Computed values

rev-vdW-DF2 predicts that O2Pt (space group Cmce) has a volume of the conventional unit cell of 147.7 Å³ and a number of atoms in the cell of 12.

SevenNet-l3i5 (machine-learned potential) predicts that ReV2WZr2 (space group C2/m) has a unit-cell volume of 208.9 Å³ and a number of formula units Z of 2.